Computed values

DFT-PBEsol predicts that In₃Al₃Sb₂As₄ [P3m1, #156] has a conventional cell volume of 330.3 Å³ and a number of formula units Z of 1.
r²SCAN+rVV10 predicts that Sn2NbTe6 [P2/m] has a conventional cell volume (18 atoms) of 564.3 Å³ and a volume per atom of 31.35 Å³.
vdW-DF predicts that CsRb₃Se₂ [P-4m2, #115] has a conventional cell volume of 287.4 Å³, a number of atoms in the cell of 6 and a volume per atom of 47.90 Å³.
DFT (r2SCAN) gives Na3Os2Sb5 [P21/c] a conventional cell volume (Z = 4) of 1044 Å³.
MACE-MPA-0 (machine-learned potential) gives CoPd₃Si₄ [Pm, #6] a conventional cell volume (8 atoms) of 111.6 Å³.
BEEF-vdW predicts that Mo₃Ir₂NiSi₃ [P3m1, #156] has a conventional cell volume (Z = 1) of 146.3 Å³ and a volume per atom of 16.25 Å³.
DFT (r2SCAN) predicts that YNiSi₃ [Cmmm, #65] has a conventional cell volume of 325.0 Å³ and a number of formula units Z of 4.
hybrid DFT (HSE06) gives CuMgTeI [P-42₁m, #113] a conventional cell volume (Z = 4) of 500.2 Å³.
DFT (r2SCAN) predicts that SrSO₄ [P2₁/c, #14] has a conventional cell volume (24 atoms) of 319.0 Å³.
DFT (r2SCAN) gives B1 LaBi a conventional cell volume of 296.2 Å³ and a number of formula units Z of 4.
DFT (r2SCAN) predicts that PdAgZnCd [F-43m, #216] has a conventional cell volume of 260.6 Å³, a number of formula units Z of 4 and a volume per atom of 16.29 Å³.
r²SCAN+U gives Na₃NiPd₂O₆ [C2/m, #12] a conventional cell volume of 260.6 Å³ and a number of atoms in the cell of 24.
SCAN+rVV10 predicts that PbWF₆ [P312, #149] has a conventional cell volume of 128.5 Å³ and a number of atoms in the cell of 8.
r²SCAN+rVV10 gives HfSiC₂ [Pmm2, #25] a conventional cell volume of 49.41 Å³, a number of formula units Z of 1 and a volume per atom of 12.35 Å³.
PET-MAD-S 1.6 (machine-learned potential) predicts that SnGePb₆ [P3m1, #156] has a conventional cell volume of 306.6 Å³, a number of atoms in the cell of 8 and a volume per atom of 38.33 Å³.
r²SCAN+D4 predicts that ScHO [P2₁/c, #14] has a conventional cell volume of 131.5 Å³ and a number of formula units Z of 4.
r²SCAN+rVV10 gives InAs₂Te [P4/mmm, #123] a conventional cell volume of 97.76 Å³ and a number of atoms in the cell of 4.
PET-MAD-S 1.6 (machine-learned potential) predicts that anhydrite (CaSO4) [Cmcm] has a conventional cell volume of 304.4 Å³ and a number of atoms in the cell of 24.
DFT (r2SCAN) predicts that La₃NbBi₅ [P6₃/mcm, #193] has a conventional cell volume (18 atoms) of 539.8 Å³ and a volume per atom of 29.99 Å³.
DFT (r2SCAN) predicts that Zr₃Sn [Cmcm, #63] has a conventional cell volume (Z = 4) of 356.5 Å³.
DFT (r2SCAN) gives orthorhombic Cr₂B a conventional cell volume of 452.2 Å³, a number of formula units Z of 16 and a volume per atom of 9.420 Å³.
hybrid DFT (HSE06) gives La₄SnPb₃O₄ [I4mm, #107] a conventional cell volume (24 atoms) of 575.1 Å³.
r²SCANh gives Li2TaSbO6 [R-3] a conventional cell volume (hexagonal axes) of 311.7 Å³ and a number of formula units Z of 3.
DFT (r2SCAN) gives Fe₂Ru₄GaAl [P4/mmm, #123] a conventional cell volume of 105.1 Å³, a number of formula units Z of 1 and a volume per atom of 13.14 Å³.